* WTa₂Hf₃N₆ (P3m1, no. 156): PET-MAD-S 1.6 (machine-learned potential) volume of the unit cell (12 atoms) 130.5 Å³
* PtIr (P4/mmm, no. 123): DFT (PBE) cell volume 30.10 Å³, number of atoms in the cell 2
* IrRhGe4 (P4/mmm): BLYP unit-cell volume (Z = 1) 114.1 Å³
* ZnPbSSe (R3m, no. 160): rev-vdW-DF2 unit cell volume (hexagonal axes, Z = 3) 341.8 Å³, volume per atom 28.49 Å³
* CrTi₂CN₂ (Fmm2, no. 42): DFT (PBEsol) volume of the unit cell 220.1 Å³, number of formula units Z 4
* CrWO₆ (P4mm, no. 99): PBE+U unit cell volume 112.6 Å³, number of atoms in the cell 8
* LiSnPO₅H (P1̄, no. 2): r2SCAN meta-GGA volume of the unit cell 214.7 Å³, number of formula units Z 2
* α-AlF3 (R-3c): r2SCAN meta-GGA volume of the unit cell (hexagonal axes) 256.7 Å³, number of atoms in the cell 24, volume per atom 10.70 Å³
* Zr₄Sn₃HfS₁₆ (C2/m, no. 12): PBE+D3(BJ) unit cell volume (Z = 2) 1068 Å³
* CdTi (P4/nmm, no. 129): DFT (PBE) unit-cell volume (4 atoms) 76.75 Å³
* pyrochlore bismuth tin oxide (Fd3̄m, no. 227): TM unit-cell volume 1212 Å³, number of formula units Z 8
* MgK₆Si₈ (P2₁2₁2₁, no. 19): r2SCAN meta-GGA volume of the conventional unit cell (Z = 4) 1946 Å³